Computed values

| Compound | Symmetry | Method | Result |
|---|---|---|---|
| CaLaAgTe3 | P21/m, monoclinic | r²SCAN+rVV10 | modulus of rigidity 22.1 GPa; elastic modulus (E) 56.3 GPa; Poisson's ratio σ 0.27; ρ 5.95 g/cc; hydrostatic bulk modulus 39.4 GPa; universal anisotropic index 0.75 |
| C16H14ClNO3S | P1 | r²SCAN+rVV10 | modulus of rigidity 4.6 GPa; elastic modulus (E) 12.3 GPa; Poisson's ratio σ 0.34; ρ 1.57 g/cc; hydrostatic bulk modulus 11.9 GPa; universal anisotropic index 3.5 |
| Ca3Pt2P4 | C2/m, monoclinic | r2SCAN | modulus of rigidity 51.5 GPa; elastic modulus (E) 130 GPa; Poisson's ratio σ 0.27; ρ 6.03 g/cc; hydrostatic bulk modulus 86.4 GPa; universal anisotropic index 0.75 |
| Cd3Al2Se6 | R3, rhombohedral | r2SCAN | modulus of rigidity 16 GPa; elastic modulus (E) 42 GPa |